DFT results

## ZrB<sub>2</sub> (Cmmm)
DFT (PBE) results
unit cell volume (Z = 2): 61.45 Å³

## Mg<sub>4</sub>TeSe<sub>3</sub> (Pm-3m)
PBEsol+D3(BJ)-ATM results
volume of the unit cell (8 atoms): 167.5 Å³

## Lu<sub>2</sub>ScGa<sub>9</sub> (P-3m1)
PET-OMAD-S (machine-learned potential) results
unit cell volume (12 atoms): 208.8 Å³

## Zr<sub>2</sub>Ag (I4/mmm)
DFT (PBEsol) results
conventional cell volume: 123.4 Å³
number of atoms in the cell: 6

## Mg<sub>3</sub>Cu<sub>2</sub>Tl (P4/mmm)
HSE06 hybrid DFT results
volume of the unit cell: 111.1 Å³
number of atoms in the cell: 6

## KIr<sub>2</sub>O<sub>6</sub> (P-31m)
r2SCAN meta-GGA results
volume of the conventional unit cell: 138.2 Å³
number of atoms in the cell: 9
volume per atom: 15.35 Å³

## Na<sub>2</sub>BrCl (P4/mmm)
r2SCAN meta-GGA results
volume of the unit cell: 97.04 Å³
number of atoms in the cell: 4

## Hf<sub>4</sub>TiN<sub>4</sub> (I4/m)
DFT (PBEsol) results
unit cell volume: 219.0 Å³
number of atoms in the cell: 18

## TaAsS (Immm)
PET-MAD-S 1.6 (machine-learned potential) results
conventional cell volume: 210.6 Å³
number of atoms in the cell: 12
volume per atom: 17.55 Å³

## layered perovskite Sr<sub>2</sub>Nb<sub>2</sub>O<sub>7</sub> (Cmc2<sub>1</sub>)
PET-OMat-S (machine-learned potential) results
unit cell volume: 636.9 Å³
number of formula units Z: 4
volume per atom: 14.48 Å³

## Sn<sub>2</sub>GeSi<sub>3</sub>N<sub>8</sub> (C2)
PET-OMat-S (machine-learned potential) results
unit cell volume: 330.4 Å³
number of formula units Z: 2

## Ga4TeSe3 (P3m1)
DFT-LDA results
volume of the conventional unit cell (16 atoms): 397.5 Å³

## Ta<sub>2</sub>NiRh<sub>5</sub> (Pbam)
r2SCAN meta-GGA results
unit cell volume: 225.1 Å³
number of atoms in the cell: 16
volume per atom: 14.07 Å³

## Cu<sub>4</sub>AuPO<sub>4</sub> (P-1)
r²SCAN+rVV10 results
conventional cell volume (Z = 4): 467.2 Å³
volume per atom: 11.68 Å³

## CdCu<sub>3</sub>O<sub>4</sub> (Pm)
DFT (PBE) results
unit cell volume (8 atoms): 99.61 Å³

## ScGaO<sub>3</sub> (R-3)
MACE-MPA-0 (machine-learned potential) results
conventional cell volume (hexagonal axes, 30 atoms): 330.3 Å³

## ScIn<sub>2</sub>Al<sub>2</sub>N<sub>5</sub> (C2/m)
DFT (PBE) results
conventional cell volume: 219.8 Å³
number of formula units Z: 2
volume per atom: 10.99 Å³

## ScSbO4 (C2/m)
DFT (PBEsol) results
conventional cell volume (Z = 4): 329.8 Å³

## alpha-BeH2 (Ibam)
PET-OMATPES (a learned potential that was trained on r²SCAN), at its own relaxed structure and not DFT's results
cell volume V (36 atoms): 284.0 Å³

## Sr2PdAgP2 (P-6m2)
PET-OMat-S (machine-learned potential) results
volume of the conventional unit cell (Z = 1): 138.7 Å³

## rock-salt AgCl
DFT (PBE) results
unit cell volume: 176.1 Å³
number of formula units Z: 4

## LiRuZn<sub>2</sub> (Fm-3m)
PET-OMAD-S (machine-learned potential) results
cell volume (16 atoms): 208.0 Å³

## CsLaS2 (P63/mmc)
HISS results
conventional cell volume: 259.5 Å³
number of atoms in the cell: 8

## CoRh6Au (P4/mmm)
r2SCAN meta-GGA results
remark: not the ground state
unit cell volume (Z = 1): 111.4 Å³